Calculated properties

According to DFT (PBEsol), Cl1 Cu1 F5 Li1 Sr1 (P1) has a ΔEf of -2.40 eV/atom.
According to r2SCAN meta-GGA, Ba2 O6 Sb1 Yb1 (Fm3̄m) has a ΔEf of -2.85 eV/atom.
At the MACE-MPA-0 (machine-learned potential) level, Ir3CuAl4 (P2/m) shows a ΔEf of -0.69 eV/atom.
At the r2SCAN meta-GGA level, Mo2 V1 (P3̄m1) shows a ΔEf of -0.12 eV/atom.